| Formula | Symmetry | Method | Result |
|---|---|---|---|
| Ca3AgGa | #63 | r²SCAN | E_above_hull 44 meV per atom; cohesive energy per atom 2.71 eV per atom; density of states at the Fermi level 0.65 per eV per atom; unrenormalised electronic heat capacity coefficient 7.65 mJ/(mol K²); mass per unit volume 3.51 g cm⁻³ |
| CuNb2S6 | C2/m | r2SCAN+rVV10 | E_above_hull 74 meV per atom; cohesive energy per atom 4.87 eV per atom; density of states at the Fermi level 0.40 per eV per atom; unrenormalised electronic heat capacity coefficient 8.46 mJ/(mol K²); mass per unit volume 4.22 g cm⁻³ |
| K2LiTlSb2 | #72 | r2SCAN+rVV10 | E_above_hull 0.0 meV per atom; cohesive energy per atom 2.42 eV per atom; density of states at the Fermi level 0.08 per eV per atom; unrenormalised electronic heat capacity coefficient 1.08 mJ/(mol K²); mass per unit volume 4.61 g cm⁻³; heat of formation with spin-orbit effects included -0.526 eV per atom |
| Ca3Pd6Sn5 | #59 | r²SCAN | E_above_hull 9 meV per atom; cohesive energy per atom 4.09 eV per atom; density of states at the Fermi level 0.43 per eV per atom; unrenormalised electronic heat capacity coefficient 14.3 mJ/(mol K²); mass per unit volume 7.65 g cm⁻³; heat of formation with spin-orbit effects included -0.721 eV per atom |
| ScRhGa5 | #123 | r²SCAN | E_above_hull 0.0 meV per atom; cohesive energy per atom 3.96 eV per atom; density of states at the Fermi level 0.26 per eV per atom; unrenormalised electronic heat capacity coefficient 4.34 mJ/(mol K²); mass per unit volume 7.01 g cm⁻³ |
| ScCoSn | #62 | r²SCAN | E_above_hull 22 meV per atom; cohesive energy per atom 4.46 eV per atom; density of states at the Fermi level 0.32 per eV per atom; unrenormalised electronic heat capacity coefficient 2.25 mJ/(mol K²); mass per unit volume 6.65 g cm⁻³; heat of formation with spin-orbit effects included -0.453 eV per atom |
| Ba4AgSn3O12 | #229 | r²SCAN | E_above_hull 84 meV per atom; cohesive energy per atom 4.85 eV per atom; density of states at the Fermi level 0.06 per eV per atom; unrenormalised electronic heat capacity coefficient 2.8 mJ/(mol K²); mass per unit volume 7.07 g cm⁻³; heat of formation with spin-orbit effects included -2.105 eV per atom |
| ZrPdGa | #62 | r²SCAN | E_above_hull 91 meV per atom; cohesive energy per atom 4.93 eV per atom; density of states at the Fermi level 0.40 per eV per atom; unrenormalised electronic heat capacity coefficient 2.82 mJ/(mol K²); mass per unit volume 8.42 g cm⁻³ |
| YMgNi17 | R3m | r²SCAN | E_above_hull 56 meV per atom; cohesive energy per atom 4.53 eV per atom; density of states at the Fermi level 0.98 per eV per atom; unrenormalised electronic heat capacity coefficient 44.1 mJ/(mol K²); mass per unit volume 8.08 g cm⁻³ |
| ScNbZn6 | #123 | r²SCAN | E_above_hull 58 meV per atom; cohesive energy per atom 2.63 eV per atom; density of states at the Fermi level 0.49 per eV per atom; unrenormalised electronic heat capacity coefficient 9.20 mJ/(mol K²); mass per unit volume 7.07 g cm⁻³ |
| Au9Sn | #12 | r²SCAN | E_above_hull 32 meV per atom; cohesive energy per atom 3.40 eV per atom; density of states at the Fermi level 0.29 per eV per atom; unrenormalised electronic heat capacity coefficient 6.9 mJ/(mol K²); mass per unit volume 17.36 g cm⁻³; heat of formation with spin-orbit effects included 0.012 eV per atom |
| Pd4AuIn | C2/m | r²SCAN | E_above_hull 17 meV per atom; cohesive energy per atom 4.06 eV per atom; density of states at the Fermi level 0.37 per eV per atom; unrenormalised electronic heat capacity coefficient 5.16 mJ/(mol K²); mass per unit volume 12.74 g cm⁻³; heat of formation with spin-orbit effects included -0.358 eV per atom |
| PtCu4Au2 | #139 | r²SCAN | E_above_hull 91 meV per atom; cohesive energy per atom 4.04 eV per atom; density of states at the Fermi level 0.31 per eV per atom; unrenormalised electronic heat capacity coefficient 5.11 mJ/(mol K²); mass per unit volume 13.17 g cm⁻³; heat of formation with spin-orbit effects included -0.025 eV per atom |
| CaCu5-type YFe5 | P6/mmm | r²SCAN | E_above_hull 21 meV per atom; cohesive energy per atom 4.57 eV per atom; density of states at the Fermi level 0.81 per eV per atom; unrenormalised electronic heat capacity coefficient 11.40 mJ/(mol K²); mass per unit volume 6.80 g cm⁻³ |
| CuMn3Cr2(PO4)6 | P1 | r2SCAN+U | E_above_hull 99 meV per atom; density of states at the Fermi level 0.07 per eV per atom; unrenormalised electronic heat capacity coefficient 6.1 mJ/(mol K²); mass per unit volume 3.59 g cm⁻³ |
| NiCuGa | #8 | r²SCAN | E_above_hull 43 meV per atom; cohesive energy per atom 4.02 eV per atom; density of states at the Fermi level 0.41 per eV per atom; unrenormalised electronic heat capacity coefficient 2.94 mJ/(mol K²); mass per unit volume 8.98 g cm⁻³ |
| Hf2ZrIr3 | #65 | r²SCAN | E_above_hull 110 meV per atom; cohesive energy per atom 7.56 eV per atom; density of states at the Fermi level 0.64 per eV per atom; unrenormalised electronic heat capacity coefficient 9.12 mJ/(mol K²); mass per unit volume 16.15 g cm⁻³; heat of formation with spin-orbit effects included -0.928 eV per atom |
| Sc3AsTe3 | #11 | r2SCAN+rVV10 | E_above_hull 48 meV per atom; cohesive energy per atom 4.76 eV per atom; density of states at the Fermi level 0.11 per eV per atom; unrenormalised electronic heat capacity coefficient 1.82 mJ/(mol K²); mass per unit volume 5.28 g cm⁻³; heat of formation with spin-orbit effects included -1.438 eV per atom |
| NiPt2Au | #166 | r²SCAN | E_above_hull 27 meV per atom; cohesive energy per atom 4.93 eV per atom; density of states at the Fermi level 0.53 per eV per atom; unrenormalised electronic heat capacity coefficient 5.00 mJ/(mol K²); mass per unit volume 17.89 g cm⁻³; heat of formation with spin-orbit effects included -0.056 eV per atom |
| CaAu2P4 | #70 | r²SCAN | E_above_hull 75 meV per atom; cohesive energy per atom 3.65 eV per atom; density of states at the Fermi level 0.03 per eV per atom; unrenormalised electronic heat capacity coefficient 0.42 mJ/(mol K²); mass per unit volume 6.13 g cm⁻³; heat of formation with spin-orbit effects included -0.441 eV per atom |
| Ag5Sb4 | #139 | r²SCAN | E_above_hull 145 meV per atom; cohesive energy per atom 2.58 eV per atom; density of states at the Fermi level 0.29 per eV per atom; unrenormalised electronic heat capacity coefficient 6.21 mJ/(mol K²); mass per unit volume 8.63 g cm⁻³; heat of formation with spin-orbit effects included 0.147 eV per atom |
| Ga2Al2Sn | #139 | r²SCAN | E_above_hull 131 meV per atom; cohesive energy per atom 3.09 eV per atom; density of states at the Fermi level 0.31 per eV per atom; unrenormalised electronic heat capacity coefficient 3.65 mJ/(mol K²); mass per unit volume 5.22 g cm⁻³; heat of formation with spin-orbit effects included 0.134 eV per atom |
| GeSb4Se4 | #164 | r2SCAN+rVV10 | E_above_hull 36 meV per atom; cohesive energy per atom 3.07 eV per atom; density of states at the Fermi level 0.014 per eV per atom; unrenormalised electronic heat capacity coefficient 0.27 mJ/(mol K²); mass per unit volume 5.94 g cm⁻³; heat of formation with spin-orbit effects included -0.174 eV per atom |
| TeSe | #63 | r2SCAN+rVV10 | E_above_hull 125 meV per atom; cohesive energy per atom 2.49 eV per atom; density of states at the Fermi level 0.52 per eV per atom; unrenormalised electronic heat capacity coefficient 2.46 mJ/(mol K²); mass per unit volume 6.40 g cm⁻³; heat of formation with spin-orbit effects included 0.108 eV per atom |